DFT results

When TiRuTe in No. 216 is calculated with DFT-r2SCAN, the volume of the unit cell is 227.3 Å³ and the number of atoms in the cell is 12.

When Hf4Ti2CN5 in No. 164 is calculated with PW91, the volume of the unit cell is 135.7 Å³ and the number of formula units Z is 1.

When TaVO5 in No. 11 is calculated with PET-OMat-S (machine-learned potential), the volume of the unit cell (14 atoms) is 186.6 Å³ and the volume per atom is 13.33 Å³.

We ran DFT-PBEsol on Au4CuSi in No. 65 and found that its volume of the unit cell is 186.2 Å³, its number of formula units Z is 2 and its volume per atom is 15.52 Å³.

When GaLu3O6 in No. 146 is calculated with MACE-MPA-0 (machine-learned potential), the volume of the unit cell (hexagonal axes) is 379.6 Å³ and the number of formula units Z is 3.

When Y4RuNi3 in No. 123 is calculated with rev-vdW-DF2, the volume of the unit cell (Z = 1) is 152.2 Å³ and the volume per atom is 19.02 Å³.

When Mg4UON4 in No. 87 is calculated with DFT-r2SCAN, the volume of the unit cell is 222.8 Å³ and the number of atoms in the cell is 20.

We ran r2SCAN+SOC on TiVTa6 in P4/mmm and found that its volume of the unit cell (Z = 1) is 138.8 Å³ and its volume per atom is 17.35 Å³.

We ran HSE06+D3 on monoclinic arsenic telluride and found that its volume of the unit cell (20 atoms) is 571.9 Å³.

When Na2CaSnSTe3 in Cm is calculated with DFT-r2SCAN, the volume of the unit cell is 597.0 Å³, the number of formula units Z is 2 and the volume per atom is 37.31 Å³.

When Nd3C18Se2F5 in No. 1 is calculated with r2SCAN+rVV10, the volume of the unit cell is 350.3 Å³, the number of atoms in the cell is 28 and the volume per atom is 12.51 Å³.

When Hg3TeS2 in No. 5 is calculated with DFT-r2SCAN, the volume of the unit cell (Z = 2) is 341.6 Å³ and the volume per atom is 28.47 Å³.